Computed values

crystal	space group	method	remark	result
rhodium(III) bromide (RhBr3)	No. 12	r2SCAN + SOC	The undoped crystal's own electrons and holes change the coefficient by 10 μV/K or more up to 10¹⁸ per cm³ at 900 K, and the second set's often at heavier doping and lower temperature too. Those values hang on the gap, and on giving electrons and holes the same relaxation time. r2SCAN usually makes a gap too narrow. HSE06 gives these bands a gap of 2.49 eV	undoped thermopower S at 900 K with relaxation time inversely proportional to the DOS -255 μV/K
cesium bismuthide (Cs3Bi)	No. 225	HSE06 + SOC	-	undoped thermopower S at 300 K with relaxation time inversely proportional to the DOS -882 μV/K; undoped thermopower S at 600 K with relaxation time inversely proportional to the DOS -435 μV/K; undoped thermopower S at 900 K with relaxation time inversely proportional to the DOS -288 μV/K
SrAg2GeSe4	I222	r2SCAN + SOC	The undoped crystal's own electrons and holes change the coefficient by 10 μV/K or more up to 10¹⁹ per cm³ at 600 K and up to 10¹⁹ at 900 K, and the second set's often at heavier doping and lower temperature too. Those values hang on the gap, and on giving electrons and holes the same relaxation time. r2SCAN usually makes a gap too narrow. HSE06 gives these bands a gap of 0.73 eV	undoped thermopower S at 300 K with relaxation time inversely proportional to the DOS 154 μV/K; undoped thermopower S at 600 K with relaxation time inversely proportional to the DOS 95 μV/K; undoped thermopower S at 900 K with relaxation time inversely proportional to the DOS 86 μV/K
tin selenohypodiphosphate (Sn2P2Se6)	No. 14	r2SCAN + SOC	The undoped crystal's own electrons and holes change the coefficient by 10 μV/K or more up to 10¹⁸ per cm³ at 900 K, and the second set's often at heavier doping and lower temperature too. Those values hang on the gap, and on giving electrons and holes the same relaxation time. r2SCAN usually makes a gap too narrow. HSE06 gives these bands a gap of 1.67 eV	undoped thermopower S at 900 K with relaxation time inversely proportional to the DOS -703 μV/K
La4N2Se2S	No. 12	r2SCAN + SOC	The undoped crystal's own electrons and holes change the coefficient by 10 μV/K or more up to 10¹⁸ per cm³ at 900 K, and the second set's often at heavier doping and lower temperature too. Those values hang on the gap, and on giving electrons and holes the same relaxation time. r2SCAN usually makes a gap too narrow. HSE06 gives these bands a gap of 1.62 eV	undoped thermopower S at 600 K with relaxation time inversely proportional to the DOS 403 μV/K; undoped thermopower S at 900 K with relaxation time inversely proportional to the DOS 64 μV/K
ScAgSn	No. 189	r2SCAN + SOC	The undoped crystal's own electrons and holes change the coefficient by 10 μV/K or more up to 10²¹ per cm³ at 300 K, up to 10²¹ at 600 K and up to 10²¹ at 900 K, and the second set's often at heavier doping and lower temperature too. Those values, of which some even have their sign reversed, hang on the overlap, and on giving electrons and holes the same relaxation time. r2SCAN can close a real gap. HSE06 gives these bands no gap	undoped thermopower S at 300 K with relaxation time inversely proportional to the DOS -9 μV/K; undoped thermopower S at 600 K with relaxation time inversely proportional to the DOS -5 μV/K; undoped thermopower S at 900 K with relaxation time inversely proportional to the DOS 8 μV/K
CsCl-type silver(I) fluoride	-	HSE06 + SOC	-	undoped thermopower S at 900 K with relaxation time inversely proportional to the DOS -634 μV/K
Ag2HgSiSe3S	No. 8	r2SCAN + SOC	The undoped crystal's own electrons and holes change the coefficient by 10 μV/K or more up to 10¹⁸ per cm³ at 600 K and up to 10¹⁹ at 900 K, and the second set's often at heavier doping and lower temperature too. Those values, of which some even have their sign reversed, hang on the gap, and on giving electrons and holes the same relaxation time. r2SCAN usually makes a gap too narrow. HSE06 gives these bands a gap of 1.21 eV	undoped thermopower S at 600 K with relaxation time inversely proportional to the DOS -550 μV/K; undoped thermopower S at 900 K with relaxation time inversely proportional to the DOS -364 μV/K
antiperovskite Er3AlC	-	DFT-HSE06	-	undoped thermopower S at 300 K with relaxation time inversely proportional to the DOS 15 μV/K; undoped thermopower S at 600 K with relaxation time inversely proportional to the DOS 9 μV/K; undoped thermopower S at 900 K with relaxation time inversely proportional to the DOS -3 μV/K
Sr2CaP4	No. 43	r2SCAN + SOC	The undoped crystal's own electrons and holes change the coefficient by 10 μV/K or more up to 10¹⁸ per cm³ at 900 K, and the second set's often at heavier doping and lower temperature too. Those values hang on the gap, and on giving electrons and holes the same relaxation time. r2SCAN usually makes a gap too narrow. HSE06 gives these bands a gap of 1.50 eV	undoped thermopower S at 600 K with relaxation time inversely proportional to the DOS -843 μV/K; undoped thermopower S at 900 K with relaxation time inversely proportional to the DOS -555 μV/K
Nb3Sb2Te5	No. 217	r2SCAN + SOC	The undoped crystal's own electrons and holes change the coefficient by 10 μV/K or more up to 10¹⁹ per cm³ at 900 K, and the second set's often at heavier doping and lower temperature too. Those values hang on the gap, and on giving electrons and holes the same relaxation time. r2SCAN usually makes a gap too narrow. HSE06 gives these bands a gap of 1.17 eV	undoped thermopower S at 600 K with relaxation time inversely proportional to the DOS -450 μV/K; undoped thermopower S at 900 K with relaxation time inversely proportional to the DOS -164 μV/K
Ba2Ag2SbP	P-6m2	HSE06 + SOC	-	undoped thermopower S at 300 K with relaxation time inversely proportional to the DOS 620 μV/K; undoped thermopower S at 600 K with relaxation time inversely proportional to the DOS 312 μV/K; undoped thermopower S at 900 K with relaxation time inversely proportional to the DOS 209 μV/K
ZnC4N2H4I2	No. 11	r2SCAN + SOC	-	undoped thermopower S at 900 K with relaxation time inversely proportional to the DOS -228 μV/K
scandium(III) telluride (Sc2Te3)	No. 163	r2SCAN + SOC	The undoped crystal's own electrons and holes change the coefficient by 10 μV/K or more up to 10¹⁸ per cm³ at 300 K, up to 10¹⁹ at 600 K and up to 10²⁰ at 900 K, and the second set's often at heavier doping and lower temperature too. Those values hang on the gap, and on giving electrons and holes the same relaxation time. r2SCAN usually makes a gap too narrow. HSE06 gives these bands a gap of 0.54 eV	undoped thermopower S at 300 K with relaxation time inversely proportional to the DOS 286 μV/K; undoped thermopower S at 600 K with relaxation time inversely proportional to the DOS 165 μV/K; undoped thermopower S at 900 K with relaxation time inversely proportional to the DOS 129 μV/K
Zr3Ni2Pd2Sb4	Pm	HSE06 + SOC	-	undoped thermopower S at 300 K with relaxation time inversely proportional to the DOS 32 μV/K; undoped thermopower S at 600 K with relaxation time inversely proportional to the DOS 49 μV/K; undoped thermopower S at 900 K with relaxation time inversely proportional to the DOS 44 μV/K
Li2TaO3	No. 12	r2SCAN + SOC	The undoped crystal's own electrons and holes change the coefficient by 10 μV/K or more up to 10¹⁸ per cm³ at 600 K and up to 10¹⁹ at 900 K, and the second set's often at heavier doping and lower temperature too. Those values hang on the gap, and on giving electrons and holes the same relaxation time. r2SCAN usually makes a gap too narrow. HSE06 gives these bands a gap of 1.46 eV	undoped thermopower S at 600 K with relaxation time inversely proportional to the DOS 142 μV/K; undoped thermopower S at 900 K with relaxation time inversely proportional to the DOS 74 μV/K
Li3NdSb2	No. 164	DFT-HSE06	-	undoped thermopower S at 300 K with relaxation time inversely proportional to the DOS 116 μV/K; undoped thermopower S at 600 K with relaxation time inversely proportional to the DOS 90 μV/K; undoped thermopower S at 900 K with relaxation time inversely proportional to the DOS 77 μV/K
CoAuS2	No. 166	HSE06 + SOC	-	undoped thermopower S at 600 K with relaxation time inversely proportional to the DOS 704 μV/K; undoped thermopower S at 900 K with relaxation time inversely proportional to the DOS 467 μV/K
Hg2ZnS3	P3m1	HSE06 + SOC	-	undoped thermopower S at 600 K with relaxation time inversely proportional to the DOS -776 μV/K; undoped thermopower S at 900 K with relaxation time inversely proportional to the DOS -508 μV/K
CdZn7Se8	No. 216	r2SCAN + SOC	-	undoped thermopower S at 900 K with relaxation time inversely proportional to the DOS -859 μV/K
Li7Sn2	No. 65	HSE06 + SOC	-	undoped thermopower S at 300 K with relaxation time inversely proportional to the DOS 2 μV/K; undoped thermopower S at 600 K with relaxation time inversely proportional to the DOS -2 μV/K; undoped thermopower S at 900 K with relaxation time inversely proportional to the DOS -8 μV/K
HoCuGe	No. 194	r2SCAN + SOC	The undoped crystal's own electrons and holes change the coefficient by 10 μV/K or more up to 10²¹ per cm³ at 300 K, up to 10²¹ at 600 K and up to 10²¹ at 900 K, and the second set's often at heavier doping and lower temperature too. Those values, of which some even have their sign reversed, hang on the overlap, and on giving electrons and holes the same relaxation time. r2SCAN can close a real gap. In the DFT code and without spin-orbit coupling, HSE06 gives these bands no gap	undoped thermopower S at 300 K with relaxation time inversely proportional to the DOS 33 μV/K; undoped thermopower S at 600 K with relaxation time inversely proportional to the DOS 43 μV/K; undoped thermopower S at 900 K with relaxation time inversely proportional to the DOS 45 μV/K
WMoSeS3	P3m1	HSE06 + SOC	-	undoped thermopower S at 600 K with relaxation time inversely proportional to the DOS -399 μV/K; undoped thermopower S at 900 K with relaxation time inversely proportional to the DOS -294 μV/K
InSe2	C2/m	HSE06 + SOC	-	undoped thermopower S at 600 K with relaxation time inversely proportional to the DOS -715 μV/K; undoped thermopower S at 900 K with relaxation time inversely proportional to the DOS -475 μV/K
CrP2	C2/m	HSE06 + SOC	-	undoped thermopower S at 300 K with relaxation time inversely proportional to the DOS 0 μV/K; undoped thermopower S at 600 K with relaxation time inversely proportional to the DOS -28 μV/K; undoped thermopower S at 900 K with relaxation time inversely proportional to the DOS -44 μV/K
Y3AlC3	No. 51	HSE06 + SOC	-	undoped thermopower S at 300 K with relaxation time inversely proportional to the DOS 3 μV/K; undoped thermopower S at 900 K with relaxation time inversely proportional to the DOS -6 μV/K
HgGeSe	No. 12	HSE06 + SOC	-	undoped thermopower S at 300 K with relaxation time inversely proportional to the DOS 21 μV/K; undoped thermopower S at 600 K with relaxation time inversely proportional to the DOS 31 μV/K; undoped thermopower S at 900 K with relaxation time inversely proportional to the DOS 33 μV/K
Sr2MgBiP	No. 36	r2SCAN + SOC	The undoped crystal's own electrons and holes change the coefficient by 10 μV/K or more up to 10¹⁸ per cm³ at 900 K, and the second set's often at heavier doping and lower temperature too. Those values hang on the gap, and on giving electrons and holes the same relaxation time. r2SCAN usually makes a gap too narrow. HSE06 gives these bands a gap of 0.95 eV	undoped thermopower S at 600 K with relaxation time inversely proportional to the DOS 139 μV/K; undoped thermopower S at 900 K with relaxation time inversely proportional to the DOS 12 μV/K
cesium hexachloroplumbate(IV) (Cs2PbCl6)	No. 225	r2SCAN + SOC	-	undoped thermopower S at 900 K with relaxation time inversely proportional to the DOS -872 μV/K
MgAu2O4	No. 88	r2SCAN + SOC	-	undoped thermopower S at 900 K with relaxation time inversely proportional to the DOS 785 μV/K
tellurium disulfide (TeS2)	No. 5	r2SCAN + SOC	-	undoped thermopower S at 600 K with relaxation time inversely proportional to the DOS 159 μV/K; undoped thermopower S at 900 K with relaxation time inversely proportional to the DOS 169 μV/K
Al2BiSb	No. 122	r2SCAN + SOC	The undoped crystal's own electrons and holes change the coefficient by 10 μV/K or more up to 10¹⁸ per cm³ at 900 K, and the second set's often at heavier doping and lower temperature too. Those values hang on the gap, and on giving electrons and holes the same relaxation time. r2SCAN usually makes a gap too narrow. HSE06 gives these bands a gap of 0.86 eV	undoped thermopower S at 600 K with relaxation time inversely proportional to the DOS -575 μV/K; undoped thermopower S at 900 K with relaxation time inversely proportional to the DOS -315 μV/K